DFT results

| compound | symmetry | method | result |
|---|---|---|---|
| Ag₂ZnIn₂S₅ | Cm, #8 | hybrid DFT (HSE06) | unit cell volume (Z = 2) 474.4 Å³; volume per atom 23.72 Å³ |
| Sc3AsS2 | C2/m | BEEF-vdW | unit cell volume (12 atoms) 227.0 Å³; volume per atom 18.91 Å³ |
| Ti₃Cu₂Ga₃ | P-62m, #189 | DFT (PBEsol) | unit cell volume (Z = 1) 117.5 Å³ |
| Rb₂AgVSe₄ | Fddd, #70 | r2SCAN+rVV10 | unit cell volume (64 atoms) 1928 Å³ |
| LaNiAl | P-6m2, #187 | rev-vdW-DF2 | unit cell volume 65.03 Å³; number of formula units Z 1 |
| Cu2Ge2Te3 | R-3m | DFT (r2SCAN) | unit cell volume (hexagonal axes) 490.8 Å³; number of formula units Z 3 |
| YCr₆Ge₆ | P6/mmm, #191 | MACE-MPA-0 (machine-learned potential) | unit cell volume 188.0 Å³; number of formula units Z 1; volume per atom 14.46 Å³ |
| SrNbWTe₅ | P2₁/m, #11 | DFT (r2SCAN) | unit cell volume (32 atoms) 980.2 Å³ |
| Mn₂Fe₃AlS₈ | R-3m, #166 | DFT (PBEsol) | unit cell volume (hexagonal axes, 42 atoms) 659.2 Å³ |
| In₂B₃As₅ | Imm2, #44 | DFT (PBEsol) | unit cell volume (Z = 2) 368.9 Å³ |
| Mg₁₀Zn₃Ga₃ | P-62m, #189 | DFT (r2SCAN) | unit cell volume (16 atoms) 313.3 Å³ |
| AlNbO₄ | F-43m, #216 | DFT (PBEsol) | unit cell volume (24 atoms) 566.7 Å³ |
| Ca₂GaIn | Amm2, #38 | rev-vdW-DF2 | unit cell volume 221.1 Å³; number of atoms in the cell 8; volume per atom 27.64 Å³ |
| C₉H₈INO₂S | P-1, #2 | rVV10 | unit cell volume 519.8 Å³; number of formula units Z 2 |
| Hg₃AsS₄Cl | P6₃mc, #186 | HSEsol | unit cell volume (Z = 2) 434.0 Å³ |
| Na₃BiSb₂Se₆ | P-1, #2 | DFT (r2SCAN) | unit cell volume (12 atoms) 324.4 Å³ |